Simulation summary

| formula | symmetry | case | method | surface electron affinity [eV] |
|---|---|---|---|---|
| (310)-oriented cubic BeZn3S4 surface | #215 | top layer Zn (out of Zn2S2), then S, Zn2S (out of Zn2S2), S, Be (out of ZnBe) and S, from the bulk band edges | r2SCAN | 2.3 |
| (11-20)-oriented rhombohedral PtMgO3 surface | #161 | 5.2 Å film | BEEF-vdW | 6.3 |